According to r2SCAN+U+rVV10, CeMnInCl₆ (space group No. 163) has a magnetisation of 0.26 T.

According to r2SCAN+rVV10, Pu₂NBr₃ (space group No. 12) has a magnetisation of 0.75 T.

At the r2SCAN+U level, Rb₃Sr₂NpO₆ (space group No. 12) shows a magnetisation of 0.10 T.

According to r2SCAN+rVV10, K₄CrNp₃S₈ (space group No. 166) has a magnetisation of 0.43 T.